{"compound": "YAuO3 (yttrium gold oxide)", "space_group": "P2_1/m", "method": "r2SCAN", "effective LO phonon energy ħω_LO [meV]": 51}